r2SCAN+D3(BJ)-ATM predicts that BaSrLa2Au8 in Immm (remark: doubtful: this method may have relaxed the cell to another structure than the given one) has a BaLaAu4–SrLaAu4 mixing energy (P6/mmm endmembers as reference) of 1.886 meV/atom.